AuClCs2 (Cmcm, orthorhombic); r2SCAN+rVV10; principal EFG component V_zz at the Cl site -0.39 ×10²¹ V/m²; EFG asymmetry (Cl) 0.03; magnitude of C_Q(Cl) 0.772 MHz; highest NQR transition frequency for Cl 0.386 MHz